First-principles data

With HSE06, we obtain for tetragonal Co2PtSi2 (space group P4/mbm, #127) a density of states N(E) averaged over approximately E_F ± 0.2 eV of 0.411 states/eV per atom.